| compound | symmetry | theory | wavelength of the dip in R(λ) [nm] | reflectivity at the bottom of the spectral dip [%] |
|---|---|---|---|---|
| Y2Pd3Au2 | C2/m | r²SCAN | 430 | 41 |